First-principles data

formula	space group	method	result
NaCl-type lanthanum monoselenide	-	PBEsol	conventional cell volume 218.2 Å³; number of formula units Z 4; volume per atom 27.28 Å³
WMo	R-3m, no. 166	SevenNet-0 (machine-learned potential)	conventional cell volume (hexagonal axes) 98.08 Å³; number of atoms in the cell 6